Computed values

| Crystal | Space group | Functional | Remark | Energy relative to the R32 structure [meV/atom] |
|---|---|---|---|---|
| Ag3CuSe2 | R-3m | rVV10+SOC | doubtful: it includes the strain energy of another functional's geometry | 114.8 |